| Crystal | Symmetry | Case | Functional | Remark | Result |
|---|---|---|---|---|---|
| YAsS | P4/nmm | - | DFT (r2SCAN) | - | Re ε<sub>r</sub> at 633 nm wavelength -2.3; imaginary dielectric function ε<sub>2</sub>(633 nm) 4.2 |
| Ti<sub>3</sub>NbC<sub>4</sub> | Cmmm, no. 65 | - | DFT (r2SCAN) | - | formation energy per atom -0.92 eV/atom |
| Pd3Cu3In2 | Pmmm | Sn substituting for In, 1 in 8 | DFT (r2SCAN) | - | substitution energy E<sub>sub</sub> 0.30 eV |
| VNi<sub>2</sub>Al<sub>2</sub>Ga | I4/mmm, no. 139 | - | DFT (r2SCAN) | - | formation energy per atom -0.49 eV/atom |
| C6H10S2 | P21/c | +0.75% biaxial strain in the (001) plane | HSE06+D3 | - | atomic volume 10.9 A^3/atom |
| HfNb3O6 | R-3 | - | DFT (r2SCAN) | - | Nb quadrupolar coupling magnitude 39.8 MHz; highest nuclear quadrupole resonance frequency of niobium 6.44 MHz |
| Bi2AlS4I | C2/m | - | r²SCAN+rVV10 | - | number of electrons in occupied 6s states per Bi atom 1.9; DOS-weighted average of E − E<sub>VBM</sub> over occupied Bi 6s states -10.13 eV; number of electrons in occupied 6p states per Bi atom 2.2; number of electrons in occupied 3p states per Al atom 1.7; number of electrons in occupied 3p states per S atom 4.6; DOS-weighted average of E − E<sub>VBM</sub> over occupied S 3p states -2.64 eV |
| SrPdP | P213 | - | DFT (r2SCAN) | - | number of electrons in occupied 4d states per Pd atom 9.3; occupied Pd 4d band center relative to the Fermi level -3.57 eV; number of electrons in occupied 3p states per P atom 4.2; occupied P 3p band center relative to the Fermi level -3.29 eV |
| Mo10Si5P | I422 | - | DFT (r2SCAN) | - | first-neighbor distance r(Mo–Mo) 2.44 Å; shortest Si–P bond length 2.44 Å; shortest Mo–Si bond length 2.52 Å |
| CsMg<sub>4</sub>PAs<sub>2</sub> | P4/mmm, no. 123 | under biaxial strain of +2% in the (100) plane, other dimensions fixed | DFT (PBEsol) | doubtful | total (electronic + ionic) dielectric constant 15.5 |
| LaU2O7 | P21/m | - | r²SCAN+U | - | formation energy per atom -3.48 eV/atom |
| ZrAuIn | P-62m, no. 189 | - | r²SCAN+rVV10 | - | mass density 10.93 g/cm^3; decomposition energy (negative if stable) 81 meV atom⁻¹; cohesive energy 4.67 eV/atom; N(E<sub>F</sub>) 0.35 per eV per atom |